DFT results

## tetragonal Cd1 S1 (space group #129)
r2SCAN+rVV10, averaged at 300 K results
average hole effective mass: 1.44 mₑ
experiment: Cd1 S1 (phase not stated): hole mass = 0.8 m_e (weighted average)

## Bi2CoMnO6 (space group P21/c)
r2SCAN+U, averaged at 300 K results
average hole effective mass: 1.34 mₑ

## tetragonal In1 N4 Y3 (space group #139)
r2SCAN, without spin-orbit coupling, averaged at 300 K, over all directions results
average hole effective mass: 0.65 mₑ

## Ge3SiO8 (space group Immm)
r2SCAN, averaged at 300 K, over all directions results
average hole effective mass: 1.37 mₑ

## Ag2GeTe2S (space group Cmc21)
r2SCAN+rVV10, averaged at 300 K results
average hole effective mass: 0.87 mₑ